AgBiTe2 (R-3m) by r2SCAN+rVV10 → crystallographic density D_x 8.15 g/cm3, ΔE vs. competing phases 12 meV/atom, cohesive energy (E_coh) 2.84 eV atom⁻¹; vs measured: AgBiTe2 (room-temperature phase, hexagonal): density = 8.3 g/cm³ (298 K, not thermodynamically stable, X-ray)
SrNi2As2 (I4/mmm) by DFT-PBEsol → crystallographic density D_x 6.88 g/cm3, total density of states (TDOS) at E_F 0.51 per eV per atom
MgIrGa2 (P42/mnm) by DFT-PBE → crystallographic density D_x 7.94 g/cm3, ΔE vs. competing phases -47 meV/atom, cohesive energy (E_coh) 3.96 eV atom⁻¹, total density of states (TDOS) at E_F 0.27 per eV per atom
La4Pd3As4 (Imm2) by DFT-PBE → crystallographic density D_x 7.34 g/cm3, ΔE vs. competing phases 36 meV/atom, cohesive energy (E_coh) 4.91 eV atom⁻¹, total density of states (TDOS) at E_F 0.06 per eV per atom
CuF2 (Pna21) by r2SCAN+rVV10 → crystallographic density D_x 5.04 g/cm3, ΔE vs. competing phases 11 meV/atom, cohesive energy (E_coh) 3.81 eV atom⁻¹; vs measured: CuF2 (P21/c): density = 4.85 g/cm³, cohesive energy = 3.55 eV per atom (heats of formation)
K3OsTa2O9 (P-3m1) by DFT (r2SCAN) → crystallographic density D_x 7.26 g/cm3, cohesive energy (E_coh) 5.91 eV atom⁻¹
Hf2Rh2Sn (P4/mbm), non-spin-polarized by DFT (r2SCAN) → crystallographic density D_x 12.34 g/cm3, cohesive energy (E_coh) 6.18 eV atom⁻¹, total density of states (TDOS) at E_F 0.261 per eV per atom
RbSH (P4/nmm) by r2SCAN+rVV10 → crystallographic density D_x 2.89 g/cm3, ΔE vs. competing phases 26 meV/atom, cohesive energy (E_coh) 2.98 eV atom⁻¹
Cs4FeS2I2 (Immm) by DFT (r2SCAN) → crystallographic density D_x 3.88 g/cm3, ΔE vs. competing phases 36 meV/atom, cohesive energy (E_coh) 3.14 eV atom⁻¹
Y3CHSe2 (P63/mmc) by DFT (r2SCAN) → crystallographic density D_x 5.55 g/cm3, ΔE vs. competing phases 5 meV/atom, cohesive energy (E_coh) 5.42 eV atom⁻¹
BiBeCl5 (P21/c) by r2SCAN+rVV10 → crystallographic density D_x 3.73 g/cm3, ΔE vs. competing phases 35 meV/atom, cohesive energy (E_coh) 3.25 eV atom⁻¹
LiI (P63mc) by r2SCAN+rVV10 → crystallographic density D_x 3.46 g/cm3, ΔE vs. competing phases -937 meV/atom, cohesive energy (E_coh) 2.90 eV atom⁻¹; vs measured: LiI (Fm-3m): cohesive energy = 529 kJ/mol (heats of formation); LiI (NaCl structure, Fm-3m): density = 4.061 g/cm³ (298 K, X-ray density, X-ray diffraction)
Rb2LiBiBr6 (C2/m) by r2SCAN+rVV10 → crystallographic density D_x 4.43 g/cm3, ΔE vs. competing phases 78 meV/atom, cohesive energy (E_coh) 2.90 eV atom⁻¹
Cs3Fe3Ru2O12 (P1) by r2SCAN+U → crystallographic density D_x 4.86 g/cm3, ΔE vs. competing phases 141 meV/atom
Rb3GdBr6 (C2) by r2SCAN+rVV10 → crystallographic density D_x 3.44 g/cm3, ΔE vs. competing phases 70 meV/atom, cohesive energy (E_coh) 3.59 eV atom⁻¹
LaMgRhIn4 (P4/mmm) by DFT-PBE → crystallographic density D_x 7.01 g/cm3, ΔE vs. competing phases 41 meV/atom, cohesive energy (E_coh) 3.39 eV atom⁻¹, total density of states (TDOS) at E_F 0.40 per eV per atom
Na2Mn3F12 (Cmm2) by r2SCAN+U → crystallographic density D_x 3.29 g/cm3, ΔE vs. competing phases 51 meV/atom
CdZn3N2Cl2 (Pc) by DFT (r2SCAN) → crystallographic density D_x 4.57 g/cm3, ΔE vs. competing phases 37 meV/atom, cohesive energy (E_coh) 2.78 eV atom⁻¹
Ta4CoSi (P4/mcc) by DFT (r2SCAN) → crystallographic density D_x 14.22 g/cm3, cohesive energy (E_coh) 7.28 eV atom⁻¹, total density of states (TDOS) at E_F 0.71 per eV per atom
ordered Hg0.5Cd0.5O (R-3m) by r2SCAN+rVV10 → crystallographic density D_x 8.88 g/cm3, cohesive energy (E_coh) 2.83 eV atom⁻¹
CsMo3Se3 (P63/m) by DFT-PBE → crystallographic density D_x 5.76 g/cm3, cohesive energy (E_coh) 4.68 eV atom⁻¹; vs measured: density = 6.15 g/cm³ (X-ray density)
LuAuO2 (R-3m) by DFT (r2SCAN) → crystallographic density D_x 10.64 g/cm3, ΔE vs. competing phases 56 meV/atom
PmMg2 (Fd-3m) by DFT (r2SCAN) → crystallographic density D_x 4.00 g/cm3, ΔE vs. competing phases 8 meV/atom, total density of states (TDOS) at E_F 0.95 per eV per atom
CuTaF6 (Fm-3m) by DFT (r2SCAN) → crystallographic density D_x 4.36 g/cm3, ΔE vs. competing phases 72 meV/atom, cohesive energy (E_coh) 5.03 eV atom⁻¹